Calculated properties

We ran r2SCAN on tetragonal Na3SbS4 [P-421c] and found that its rigidity modulus is 9.3 GPa, its Young's modulus is 24.7 GPa, its Poisson ratio (ν) is 0.32, its volumetric mass density is 2.84 g cm⁻³, its bulk modulus −V(∂P/∂V) is 23.3 GPa and its universal anisotropy is 1.1.
We ran r2SCAN+D3(BJ)-ATM on the (1 0 1) tetragonal In₄AgRh₅ surface [No. 123] (slab thickness = 6.2 Å) and found that its density of electronic states g(E) within roughly 0.2 eV on either side of the Fermi level is 0.630 states/eV per atom.
We ran r2SCAN+rVV10 on the (011̄1) beta-CuI surface [No. 164] (terminated by Cu over I) and found that its outward shift δz of outer Cu atoms with respect to mid-slab is -1.06 Å.
When AuCrS4 [P2/m] (at 300 K) is calculated with r2SCAN, the median vg of heat-carrying phonons along the direction of lowest κ is 1.5 km/s and the median relaxation time τ of the heat carriers in the most thermally resistive direction is 29 ps.
When orthorhombic RhPd₃Ti₄La₂ [No. 38] is calculated with TPSS, the density of electronic states g(E) within roughly 0.4 eV on either side of the Fermi level is 0.971 states/eV per atom.
When the (0 0 1) orthorhombic SnSrS₃ surface [No. 62] (terminated by S over Sn) is calculated with r2SCAN, the outward shift δz of outer S atoms with respect to mid-slab is -0.26 Å.
When a sheet of PtSe2 [R-3m] (1 layer) is calculated with HSE06, the calculated minimum direct energy gap is 2.278 eV.
We ran SevenNet-0 (machine-learned potential) on monoclinic PtCo₄Mn [No. 10] (remark: without LO-TO splitting) and found that its highest optical phonon frequency at Γ is 303 cm-1.
We ran PBEsol on the (202̄1) NiAs-type TiS surface and found that its vacuum work function is 3.42 eV.
When orthorhombic Al₈Ni₂Rh₄PtIr [No. 44] (-1.5% uniaxial deformation along [001]) is calculated with r2SCAN, the density of electronic states g(E) within roughly 0.4 eV on either side of the Fermi level is 0.454 states/eV per atom, the E_strained − E_unstrained is 2.355 meV/atom and the uniaxial normal stress (compression negative) is -3.721 GPa.
We ran GW (G₀W₀@r2SCAN) on inverse spinel Mn₂NiO₄ [No. 74] and found that its calculated minimum direct band gap is 1.20 eV, its calculated SOC-corrected band gap is 1.08 eV, its magnitude of the valence-band-edge exchange splitting is 0.23 eV, its absolute energy difference between the majority- and minority-spin CBMs is 0.68 eV, its Z_VBM is 0.64 and its quasiparticle weight at the conduction band minimum is 0.66.
When Ti3PtC2 [P63/mmc] is calculated with r2SCAN, the DOS at EF with SOC is 0.55 per eV per atom and the E_coh (SOC) is 6.67 eV/atom.
When platinum replacing gallium in melt-quenched amorphous Ga₂O₃ (mean across sites) is calculated with HSE06 (remark: this method failed its lab check; a learned potential made the glass), the U_eff = E(q+1) + E(q−1) − 2E(q) at q = 0 is 0.37 eV, the U_eff = E(q+1) + E(q−1) − 2E(q) at q = -1 is 1.76 eV and the U_eff = E(q+1) + E(q−1) − 2E(q) at q = -2 is -0.52 eV.
We ran r2SCAN shifted to the HSE06 gap on rhombohedral Ac₃CeK₃O₈ [No. 166] and found that its long-wavelength limit of the optical refractive index n∞ is 1.79, its electronic dielectric constant is 3.20, its refractive index at 589 nm is 1.82, its birefringence Δn at long wavelengths is 0.115, its birefringence at 589 nm is 0.127 and its Abbe number Vd is 35.
When electrons in M-Nb2O5 [I4/mmm] is calculated with HSE06 + spin-orbit coupling, the (S²σ/τ)_max at T = 300 K is 3.1 ×10¹⁰ W/(m K² s), the (S²σ/τ)_max at T = 600 K is 6.9 ×10¹⁰ W/(m K² s) and the (S²σ/τ)_max at T = 900 K is 10 ×10¹⁰ W/(m K² s).
We ran PBEsol on trigonal RhSrKF₆ [No. 149] (+0.5% isotropic strain within the (112̄0) plane) and found that its cell volume per atom is 16.4 Å3/atom.
When Fm-3m Al(111) on Pm-3n Nb3Te(111) is calculated with r2SCAN+rVV10, the separation work is 3.21 J m-2, the closest atomic contact across the interface is 2.71 Å and the contact potential Vc is 0.47 eV.
When Ba4Nb4O11 [P4/mmm] is calculated with r2SCAN, the bulk modulus is 162 GPa.
We ran r2SCAN+U+rVV10 on MnPa6Cl15 [Fmm2] and found that its unsigned on-site spin magnetic moment (Mn, w/ SOC) is 0.98 Bohr magnetons and its net spin magnetic moment including spin–orbit interaction is 1.92 μB per formula unit.
When a film of hexagonal InN(112̄0) on zinc-blende AlSb(110) is calculated with r2SCAN+rVV10, the separation work is 1.67 J m-2, the closest atomic contact across the interface is 1.78 Å and the interfacial dipole energy is -0.182 eV.
We ran r2SCAN on tetragonal Co₂BaGe₂ [No. 139] and found that its E_f is -0.33 eV/atom.
When triclinic BaAs₂F₁₂ [No. 1] is calculated with r2SCAN and r2SCAN+rVV10, the refractive index for light polarized at θ = 42° from z and φ = 174° from x is 1.423, the refractive index for light polarized at θ = 48° from z and φ = 6° from x is 1.429 and the refractive index for light polarized at θ = 84° from z and φ = −89° from x is 1.436.
When orthorhombic Ru₄Ta₃Mg [No. 47] is calculated with r2SCAN, the mean atoms-in-molecules (AIM) charge on Mg is 1.59 e, the mean atoms-in-molecules (AIM) charge on Ta is 1.24 e and the mean atoms-in-molecules (AIM) charge on Ru is -1.33 e.
When rhombohedral Ni₂CoRuSi₈ [No. 166] (at 9 GPa) is calculated with PBEsol, the density of electronic states g(E) within roughly 0.4 eV on either side of the Fermi level is 0.248 states/eV per atom.